Simulation summary

1. YHfCu2 in P4/mmm: DFT-r2SCAN energy above hull 59 meV/atom, cohesive energy 4.72 eV/atom, states at Fermi level 0.79 per eV per atom, unenhanced Sommerfeld coefficient 7.44 mJ/(mol K²), density 8.75 g/cm³, formation energy with spin-orbit coupling -0.154 eV/atom
2. BiLa4As2P in P2/m: r²SCAN+rVV10 energy above hull 47 meV/atom, cohesive energy 5.29 eV/atom, states at Fermi level 0.04 per eV per atom, unenhanced Sommerfeld coefficient 0.80 mJ/(mol K²), density 6.40 g/cm³, formation energy with spin-orbit coupling -1.654 eV/atom
3. Pt5Ba2P in I4mm: DFT-r2SCAN energy above hull 35 meV/atom, cohesive energy 5.34 eV/atom, states at Fermi level 0.19 per eV per atom, unenhanced Sommerfeld coefficient 3.60 mJ/(mol K²), density 11.91 g/cm³, formation energy with spin-orbit coupling -0.800 eV/atom
4. Ga2Au2Mg2Y in R-3m: DFT-r2SCAN energy above hull 63 meV/atom, cohesive energy 3.48 eV/atom, states at Fermi level 0.51 per eV per atom, unenhanced Sommerfeld coefficient 8.47 mJ/(mol K²), density 7.99 g/cm³, formation energy with spin-orbit coupling -0.644 eV/atom
5. Sc4Pd15Sn in P4/mmm: DFT-r2SCAN energy above hull 0.0 meV/atom, cohesive energy 4.84 eV/atom, states at Fermi level 0.48 per eV per atom, unenhanced Sommerfeld coefficient 22.8 mJ/(mol K²), density 9.98 g/cm³, formation energy with spin-orbit coupling -0.790 eV/atom
6. Ir3Te4Se2 in C2/m: DFT-r2SCAN energy above hull 0.0 meV/atom, cohesive energy 4.32 eV/atom, states at Fermi level 0.17 per eV per atom, unenhanced Sommerfeld coefficient 3.69 mJ/(mol K²), density 10.16 g/cm³, formation energy with spin-orbit coupling -0.356 eV/atom
7. AlCo2YC in Cmcm: DFT-r2SCAN energy above hull 95 meV/atom, cohesive energy 5.30 eV/atom, states at Fermi level 0.51 per eV per atom, unenhanced Sommerfeld coefficient 6.00 mJ/(mol K²), density 6.00 g/cm³
8. Ni3Y7 in P6_3mc: DFT-r2SCAN energy above hull 27 meV/atom, cohesive energy 4.49 eV/atom, states at Fermi level 1.20 per eV per atom, unenhanced Sommerfeld coefficient 28.3 mJ/(mol K²), density 5.23 g/cm³
9. TiSiSb in P4/nmm: DFT-r2SCAN energy above hull 51 meV/atom, cohesive energy 4.44 eV/atom, states at Fermi level 0.42 per eV per atom, unenhanced Sommerfeld coefficient 3.00 mJ/(mol K²), density 6.10 g/cm³, formation energy with spin-orbit coupling -0.478 eV/atom
10. Pt2LaO4 in I4_1/a: DFT-r2SCAN energy above hull 0.0 meV/atom, cohesive energy 5.59 eV/atom, states at Fermi level 0.52 per eV per atom, unenhanced Sommerfeld coefficient 8.61 mJ/(mol K²), density 10.7 g/cm³, formation energy with spin-orbit coupling -1.796 eV/atom
11. Hf3Ni2Pd2As4 in Pm: DFT-r2SCAN energy above hull 1 meV/atom, cohesive energy 5.20 eV/atom, states at Fermi level 0.10 per eV per atom, unenhanced Sommerfeld coefficient 2.5 mJ/(mol K²), density 10.42 g/cm³, formation energy with spin-orbit coupling -0.824 eV/atom
12. Sn3InSe4 in P4/mmm: r²SCAN+rVV10 energy above hull 65 meV/atom, cohesive energy 3.44 eV/atom, states at Fermi level 0.17 per eV per atom, unenhanced Sommerfeld coefficient 3.12 mJ/(mol K²), density 6.20 g/cm³, formation energy with spin-orbit coupling -0.448 eV/atom
13. Cu2Ge2As3P in C2: DFT-r2SCAN energy above hull 50 meV/atom, cohesive energy 3.48 eV/atom, states at Fermi level 0.50 per eV per atom, unenhanced Sommerfeld coefficient 9.44 mJ/(mol K²), density 5.34 g/cm³
14. Al4Mo3Si2 in C2: DFT-r2SCAN energy above hull 69 meV/atom, cohesive energy 4.84 eV/atom, states at Fermi level 0.49 per eV per atom, unenhanced Sommerfeld coefficient 10.44 mJ/(mol K²), density 5.75 g/cm³
15. Ba5CaMg3 in P63/mcm: DFT-r2SCAN energy above hull 59 meV/atom, cohesive energy 1.93 eV/atom, states at Fermi level 0.90 per eV per atom, unenhanced Sommerfeld coefficient 19.17 mJ/(mol K²), density 3.16 g/cm³
16. Rh4Cr in I4/mmm: DFT-r2SCAN energy above hull 45 meV/atom, cohesive energy 5.13 eV/atom, states at Fermi level 1.01 per eV per atom, unenhanced Sommerfeld coefficient 11.95 mJ/(mol K²), density 11.32 g/cm³
17. Pt3PdLa3 in Imm2: DFT-r2SCAN energy above hull 33 meV/atom, cohesive energy 5.84 eV/atom, states at Fermi level 0.63 per eV per atom, unenhanced Sommerfeld coefficient 10.43 mJ/(mol K²), density 10.79 g/cm³, formation energy with spin-orbit coupling -1.102 eV/atom
18. AuCu5La6 in Immm: DFT-r2SCAN energy above hull 57 meV/atom, cohesive energy 4.10 eV/atom, states at Fermi level 0.75 per eV per atom, unenhanced Sommerfeld coefficient 21.2 mJ/(mol K²), density 7.54 g/cm³, formation energy with spin-orbit coupling -0.236 eV/atom
19. YLa2P3 in I4/mmm: r²SCAN+rVV10 energy above hull 36 meV/atom, cohesive energy 5.71 eV/atom, states at Fermi level 0.04 per eV per atom, unenhanced Sommerfeld coefficient 0.54 mJ/(mol K²), density 4.87 g/cm³
20. Cu2V3N in P4_132: DFT-r2SCAN energy above hull 39 meV/atom, cohesive energy 4.94 eV/atom, states at Fermi level 0.83 per eV per atom, unenhanced Sommerfeld coefficient 11.82 mJ/(mol K²), density 7.33 g/cm³
21. PdCo5Se8 in F-43m: DFT-r2SCAN energy above hull 13 meV/atom, cohesive energy 3.76 eV/atom, states at Fermi level 0.39 per eV per atom, unenhanced Sommerfeld coefficient 12.9 mJ/(mol K²), density 6.84 g/cm³
22. TiNaSe2 in R-3m: DFT-r2SCAN energy above hull 0.0 meV/atom, cohesive energy 4.10 eV/atom, states at Fermi level 0.29 per eV per atom, unenhanced Sommerfeld coefficient 2.72 mJ/(mol K²), density 4.48 g/cm³
23. PdMgSi in P2_1/c: DFT-r2SCAN energy above hull 17 meV/atom, cohesive energy 4.04 eV/atom, states at Fermi level 0.27 per eV per atom, unenhanced Sommerfeld coefficient 1.92 mJ/(mol K²), density 5.36 g/cm³
24. MgAg2AsS4 in I-4: DFT-r2SCAN energy above hull 124 meV/atom, cohesive energy 3.18 eV/atom, states at Fermi level 0.35 per eV per atom, unenhanced Sommerfeld coefficient 6.56 mJ/(mol K²), density 3.97 g/cm³